Calculated properties

crystal, symmetry, functional, formation energy per atom [eV per atom]
Sr2MnTaO6, P21/c, r²SCAN+U, -3.09
Pb3ZnSn2S6, C2/m, SevenNet-l3i5 (machine-learned potential), -0.49
triclinic thulium sulfide Tm11S14, "P-1, No. 2", r²SCAN, -2.37
Nb6MnRu5, Immm, r²SCAN, -0.20